First-principles data

Within r²SCAN+rVV10, Sr2ScAlTe5 [Cmc21] is found to have an energy above the convex hull of 16 meV atom⁻¹, an E_coh of 4.16 eV atom⁻¹, a density of 5.12 g/cm3 and a ΔH_f (incl. SOC) of -1.446 eV atom⁻¹.
Within PBEsol, MgCd2HgTe4 [I-4, tetragonal] is found to have a mean atomic volume of 34.1 Å^3/atom.
Within r²SCAN+rVV10, the (11-20) facet of MgZnTeSe [R3m, rhombohedral] (MgZnTeSe-terminated, with MgZnTeSe beneath, from the bulk band edges) is found to have a surface EA of 3.41 eV.
Within HSE06, interstitial Ga in chalcopyrite CuGaTe2 [I-42d] is found to have a donor level (+1/0) above E_v of 1.35 eV and a donor level (+1/0) below E_c of 0.04 eV.